formula  space group  system  theory  result  experiment
RbTaSI4  C2  -  optB88-vdW  lowest optical phonon at the zone centre (negative if imaginary) 46.78 cm⁻¹  -
stannite copper zinc germanium selenide  -  -3.6% uniaxial strain along [100], other dimensions held  PET-MAD-S 1.6 (machine-learned potential)  lowest optical phonon at the zone centre (negative if imaginary) 57.98 cm⁻¹  -
Ba3SnO  Pm-3m  on the lattice of Sr3SnO  DFT-r2SCAN  lowest optical phonon at the zone centre (negative if imaginary) 26.57 cm⁻¹  -
LaNi3ZnAl  P2/m  -  DFT-PBEsol  lowest optical phonon at the zone centre (negative if imaginary) 90.17 cm⁻¹; electron-phonon coupling constant λ 0.375; electrons' mean free path at 300 K 4.914 nm  -
hexagonal cadmium selenide  -  +0.5% biaxial strain in the (10-10) plane  DFT-PBEsol  lowest optical phonon at the zone centre (negative if imaginary) 31.47 cm⁻¹; mean lattice thermal conductivity at 300 K 7.501 W/(m K); lattice thermal conductivity across the c axis at 300 K 7.247 W/(m K); lattice thermal conductivity along the c axis at 300 K 8.009 W/(m K); mean lattice thermal conductivity at 300 K with a single isotope of each element 7.682 W/(m K)  unstrained CdSe (P63mc): thermal conductivity 9 W/(m K) (300 K, approximate); unstrained CdSe (hexagonal, P63mc): thermal conductivity 6.9 W/(m K) (single crystal, along c); unstrained CdSe (hexagonal, point group 6mm, P63mc): thermal conductivity 6.2 W/(m K) (single crystal, in the basal plane, 293 K)
rock-salt CaO  Fm-3m  -1% biaxial strain in the (110) plane  DFT-PBEsol  lowest optical phonon at the zone centre (negative if imaginary) 277.9 cm⁻¹  -
NiCoO2  R-3m  +1.2% biaxial strain in the (0001) plane  MACE-MPA-0 (machine-learned potential)  lowest optical phonon at the zone centre (negative if imaginary) 135.7 cm⁻¹  -
VNi  P4/mmm  -  SOGGA11  lowest optical phonon at the zone centre (negative if imaginary) 187.4 cm⁻¹  -
GaAl2As2Sb  I-4m2  +1.5% uniaxial strain along [100]  DFT-r2SCAN  lowest optical phonon at the zone centre (negative if imaginary) 72.22 cm⁻¹; mean lattice thermal conductivity at 300 K 35.20 W/(m K); lattice thermal conductivity across the c axis at 300 K 38.73 W/(m K); mean lattice thermal conductivity at 300 K with a single isotope of each element 35.95 W/(m K)  -
ordered Cd0.5Zn0.5Se  P-4m2  +2% biaxial strain in the (001) plane, other dimensions held  DFT-PBEsol  lowest optical phonon at the zone centre (negative if imaginary) 55.58 cm⁻¹  -
TiNiGa  P-62m  -  DFT-PBEsol  lowest optical phonon at the zone centre (negative if imaginary) 129.8 cm⁻¹  -
KLaSi2O6  Fm-3m  -  LC-ωPBE  lowest optical phonon at the zone centre (negative if imaginary) 201.8 cm⁻¹  -